compound & space group & system & method & result \\
\hline
tetragonal Nb4SiBi2 (1 0 0) & I4/mcm & 10.5 Å thick film & r2SCAN+SOC & vacuum work function 4.21 eV \\
monoclinic SiTe & C2 & - & HSE06+D3 & calculated Eg (direct) 1.160 eV \\